1. tetragonal WSi2 (I4/mmm): DFT (PBEsol) cell volume V 80.28 Å³, number of formula units Z 2, volume per atom 13.38 Å³
2. GeS4Sb4SnTe4 (Cm): DFT (LDA) cell volume (28 atoms) 752.3 Å³, volume per atom 26.87 Å³
3. Cd3Se4TeZn2 (Imm2): DFT (r2SCAN) unit-cell volume 545.7 Å³, number of formula units Z 2
4. AuC2GeHf4 (P-6m2): hybrid DFT (HSE06) unit-cell volume 129.3 Å³, number of atoms in the cell 8